* VLiN2 (R-3m): r²SCAN+rVV10 unit-cell volume (hexagonal axes) 103.8 Å³, number of atoms in the cell 12, volume per atom 8.650 Å³
* Ag2Ti3In (P4/mmm): r2SCAN meta-GGA cell volume V (Z = 1) 106.9 Å³
* alpha-quartz SiO2: SevenNet-0 (machine-learned potential) unit cell volume (Z = 3) 120.4 Å³
* ZrIr2SiGe (I4mm): PET-OMat-S (machine-learned potential) cell volume 492.1 Å³, number of atoms in the cell 30
* Zn4Mg3S3Se4 (Imm2): SevenNet-l3i5 (machine-learned potential) conventional cell volume (28 atoms) 656.4 Å³
* Ni2Pd (C2/c): EAM (force field) volume of the unit cell 148.9 Å³, number of formula units Z 4
* smithsonite (ZnCO3) (R-3c): r2SCAN meta-GGA (remark: doubtful) volume of the conventional unit cell (hexagonal axes, Z = 6) 281.4 Å³
* In6BeAs4Se4 (P-42m): r²SCAN+rVV10 unit cell volume (15 atoms) 404.2 Å³, volume per atom 26.95 Å³
* orthorhombic SrSnO3 (Pnma): HSE06 hybrid DFT unit cell volume (20 atoms) 263.8 Å³
* cubic perovskite SrSiO3: DFT (PBEsol) unit-cell volume (Z = 1) 48.70 Å³
* CuPd2Ni (R-3m): r2SCAN meta-GGA unit cell volume (hexagonal axes, 12 atoms) 159.2 Å³, volume per atom 13.27 Å³
* Cd7S6Se (R3m): Stillinger-Weber (force field) unit-cell volume (hexagonal axes, Z = 3) 1060 Å³